Calculated properties

Compound  Space group  Case  Functional  Remark  Formation energy ΔEf with the Fermi level at the center of the bandgap [eV]
hexagonal Li3P  P63/mmc  magnesium replacing lithium (Mg_Li), Wyckoff position 4f (1/3, 2/3, 0.58), most favorable growth conditions for the defect  r²SCAN with HSE06 band edges  -  -0.26
GeSb4S7  P21/m  N on S's site, site 2e at 0.26 0.25 0.46, in the growth that favours it most  r²SCAN+rVV10 with HSE06 band edges  -  2.16
ordered Cd0.25Zn0.75Se  Amm2  interstitial zinc (Zn_i), in the growth regime where the defect forms most readily  r²SCAN+rVV10 with HSE06 band edges  further charges may be stable  1.38
Zn2Te3O8  C2/c  fluorine replacing oxygen (F_O), Wyckoff position 8f (0.2, 0.39, 0.19), at the chemical potential limit most favorable to the defect  r²SCAN with HSE06 band edges  -  0.53